First-principles data

Task: estimate the r2SCAN result for AuNaSb (space group F-43m, #216).
Answer: hyperbolic bandwidth 0.00 eV, chroma √(a*² + b*²) 32, lightness L* 63, red–green coordinate a* 25, b* color value (+ yellow, − blue) 20 and minimum ħω_p over polarizations 5.40 eV

Q: What does r2SCAN give for YCdSb (space group P4/nmm)?
A: The hyperbolic bandwidth is 0.00 eV, the chroma √(a*² + b*²) is 2, the lightness L* is 74, the red–green coordinate a* is -1, the b* color value (+ yellow, − blue) is -2 and the minimum ħω_p over polarizations is 3.46 eV.

Task: estimate the r2SCAN result for BePtSi (space group F-43m, #216).
Answer: hyperbolic bandwidth 0.00 eV, chroma √(a*² + b*²) 15, lightness L* 94, red–green coordinate a* -4, b* color value (+ yellow, − blue) 14 and minimum ħω_p over polarizations 8.64 eV

Task: estimate the r2SCAN result for LuAlB4 (space group Pbam).
Answer: hyperbolic bandwidth 0.07 eV, chroma √(a*² + b*²) 4, lightness L* 74, red–green coordinate a* 2, b* color value (+ yellow, − blue) 3 and minimum ħω_p over polarizations 3.22 eV